orthorhombic BiNiO3 (Pnma); PBEsol+DMFT (remark: doubtful: the result may owe much to the strain of another method's geometry); electronic specific-heat coefficient γ 13.185 mJ/(mol K²)
CaRh2Ge2 (I4/mmm), (100) surface, 6.2 Å film; PBEsol+DMFT; electronic specific-heat coefficient γ 9.980 mJ/(mol K²)
VWS3Se (P3m1), biaxially strained by +1.5% in the (0001) plane; PBEsol+DMFT; electronic specific-heat coefficient γ 13.428 mJ/(mol K²)
GaTi2C MAX phase (P63/mmc); PBEsol+DMFT; electronic specific-heat coefficient γ 3.636 mJ/(mol K²)
Au2TiMgSi2 (P-6m2), constrained to the MgScAu2Si2 lattice; PBEsol+DMFT; electronic specific-heat coefficient γ 12.990 mJ/(mol K²)
Ni4Rh5 (I4/mmm), (101) facet, film 9.9 angstroms in thickness; PBEsol+DMFT; electronic specific-heat coefficient γ 75.897 mJ/(mol K²)
Mo5W2Ta (P4/mmm); PBEsol+DMFT; electronic specific-heat coefficient γ 10.112 mJ/(mol K²)
V4C2SSe (P-6m2), constrained to the Ti4C2SSe lattice; PBEsol+DMFT; electronic specific-heat coefficient γ 20.672 mJ/(mol K²)
VPt (P4/mmm); PBEsol+DMFT; electronic specific-heat coefficient γ 4.654 mJ/(mol K²)
Ni6ScP4 (P-6m2); PBEsol+DMFT; electronic specific-heat coefficient γ 11.36 mJ/(mol K²)
Cr2Tl (I4/mmm); PBEsol+DMFT; electronic specific-heat coefficient γ 11.169 mJ/(mol K²)
GaRuO4, (001)-oriented film, t_film ≈ 8 Å, surface ∥ parent {101}_tet; PBEsol+DMFT; electronic specific-heat coefficient γ 31.980 mJ/(mol K²)
KCo2Se2 (I4/mmm); PBEsol+DMFT; electronic specific-heat coefficient γ 38.355 mJ/(mol K²)
MgZrCo2 (Fm-3m), (110) surface, 4.3 Å film; PBEsol+DMFT; electronic specific-heat coefficient γ 11.472 mJ/(mol K²)
SnNb3Ge5 (C2); PBEsol+DMFT; electronic specific-heat coefficient γ 12.744 mJ/(mol K²)
LuCrB4 (Cmmm); PBEsol+DMFT; electronic specific-heat coefficient γ 1.440 mJ/(mol K²)
diiron phosphide (Fe2P) (Pnma), (100) facet, film 11.0 angstroms in thickness; PBEsol+DMFT; electronic specific-heat coefficient γ 39.57 mJ/(mol K²)
Cr3N2 (R-3m); PBEsol+DMFT; electronic specific-heat coefficient γ 13.265 mJ/(mol K²)
MoVNbSi (Ama2); PBEsol+DMFT; electronic specific-heat coefficient γ 6.524 mJ/(mol K²)
K2NiF4-type RuBa2O4 (I4/mmm); PBEsol+DMFT; electronic specific-heat coefficient γ 19.278 mJ/(mol K²)
manganese aluminium boride MAB phase (Mn2AlB2) (Cmmm), biaxially strained by -1.2% in the (001) plane; PBEsol+DMFT; electronic specific-heat coefficient γ 22.495 mJ/(mol K²)
PtPdNi2 (Cmmm); PBEsol+DMFT; electronic specific-heat coefficient γ 36.704 mJ/(mol K²)
CoTi5 (P63/mmc), (10-10) facet, film 9.4 angstroms in thickness; PBEsol+DMFT; electronic specific-heat coefficient γ 18.714 mJ/(mol K²)
Sn2V (P6422); PBEsol+DMFT; electronic specific-heat coefficient γ 16.056 mJ/(mol K²)
YMn2Cu (R3m); PBEsol+DMFT; electronic specific-heat coefficient γ 2.668 mJ/(mol K²)
Ni4Zn (R-3m), (10-11) surface, 6.5 Å film; PBEsol+DMFT; electronic specific-heat coefficient γ 114.85 mJ/(mol K²)
Ni3Ta (Pm-3m), constrained to the TaRh3 lattice; PBEsol+DMFT; electronic specific-heat coefficient γ 43.64 mJ/(mol K²)
Y4Co3Zn (Pmm2), -1% biaxial strain in the (010) plane; PBEsol+DMFT; electronic specific-heat coefficient γ 35.424 mJ/(mol K²)
LaRu2GeSi (I4mm); PBEsol+DMFT; electronic specific-heat coefficient γ 5.405 mJ/(mol K²)
W2VSnTe8 (P3m1); PBEsol+DMFT; electronic specific-heat coefficient γ 25.25 mJ/(mol K²)
W3NbTa (I4mm); PBEsol+DMFT; electronic specific-heat coefficient γ 5.760 mJ/(mol K²)
V2Mo (Fmmm); PBEsol+DMFT; electronic specific-heat coefficient γ 9.525 mJ/(mol K²)